Computed values

At the r2SCAN+U level, CeBi2MnO6 (R3, rhombohedral) shows a hole effective mass in the ab plane of 4.7 m_0 and a m*h,∥c of 2.2 m_0. At the r2SCAN+rVV10 level, KLi2OsBr8 (P-1, triclinic) shows an effective mass of holes at 14° to the b-axis of 1.4 m_0, a hole mass 14° off the bc-plane normal of 8.6 m_0 and a hole effective mass at 5 degrees from the direction perpendicular to the ab plane of 17 m_0. According to r2SCAN, Ba2PdIrO6 (C2/m, monoclinic) has a hole effective mass along the b axis of 5.3 m_0, an effective mass of holes at an angle of 24° to [10−1] of 5.8 m_0 and an effective mass of holes at an angle of 10° to [101] of 15 m_0. At the r2SCAN+rVV10 level, RbHgNpTe3 (Cmcm) shows a m*h,∥c of 0.35 m_0, a hole mass along the a-axis of 0.51 m_0 and a hole effective mass along the b axis of 3.4 m_0. At the r2SCAN+rVV10 level, Rb2As3 (Fmmm, orthorhombic) shows a hole effective mass along the b axis of 0.39 m_0, a hole mass along the a-axis of 0.72 m_0 and a m*h,∥c of 1.4 m_0. According to r2SCAN+rVV10, K2LiTl3Cl6 (C2/m, monoclinic) has an effective mass of holes at an angle of 10° to [101] of 0.63 m_0, an effective mass of holes at an angle of 10° to [10−1] of 5.5 m_0 and a hole effective mass along the b axis of 6.8 m_0. At the r2SCAN+rVV10 level, TlAlPo2 (I4/mcm) shows a hole effective mass in the ab plane of 0.34 m_0 and a m*h,∥c of 3.9 m_0. According to r2SCAN+U, Al4VO7 (Cmcm) has a m*h,∥c of 3.4 m_0.